Calculated properties

LDA gives Ca2OSe (P4/mmm, tetragonal) a cell volume V (Z = 1) of 78.52 Å³ and a volume per atom of 19.63 Å³.
PBEsol predicts that Cd5ZnSe6 (P-3m1) has a unit cell volume of 258.3 Å³ and a number of formula units Z of 1.
HSE06 gives SrCO3 (Ama2) a volume of the unit cell of 288.0 Å³ and a number of formula units Z of 4.
LDA predicts that ZrHfC (R3m) has a volume of the unit cell (hexagonal axes) of 143.5 Å³ and a number of atoms in the cell of 9.
r2SCAN predicts that CoNZr2 (Cmcm, orthorhombic) has a cell volume V of 231.7 Å³ and a number of atoms in the cell of 16.
r²SCAN+rVV10 gives α-Li2O a cell volume of 94.92 Å³ and a number of atoms in the cell of 12.
LDA gives HgS2Sn (R-3m, rhombohedral) (remark: doubtful: it relaxed to a cell whose proportions differ from the given one's by over 8%) a unit cell volume (hexagonal axes) of 277.5 Å³ and a number of formula units Z of 3.
PBE+D3(BJ) gives gray As (R-3m, rhombohedral) a conventional cell volume (hexagonal axes) of 125.5 Å³ and a number of atoms in the cell of 6.
PBE+D3(BJ) predicts that AlAs2I2V (Cm, monoclinic) has a unit cell volume of 312.0 Å³ and a number of formula units Z of 2.
r²SCAN+SOC predicts that Ti2MoAlN2 (Imm2) has a volume of the unit cell (12 atoms) of 144.1 Å³ and a volume per atom of 12.01 Å³.
PET-MAD-S 1.6 (machine-learned potential) predicts that AgF (I4/mmm) has a cell volume V (4 atoms) of 59.70 Å³.
PBEsol gives CsS2Y (P6_3/mmc, hexagonal) a cell volume V (8 atoms) of 223.0 Å³.